MgSbZr (space group I4/mmm, tetragonal), (001) surface plane, 7.4 Å film / PET-OMat-S (machine-learned potential) / E_surf 0.48 J m-2